Calculated properties

We ran DFT (r2SCAN) on Na4P3 (Cmcm) (at 300 K) (remark: metallic, and in good metals electrons carry most of the heat; the lattice part leaves out scattering by electrons, so may be too high) and found that its lattice thermal conductivity along the a axis is 1.8 W m-1 K-1, its κ_L along b is 1.2 W m-1 K-1 and its lattice part of the thermal conductivity along c is 1.2 W m-1 K-1.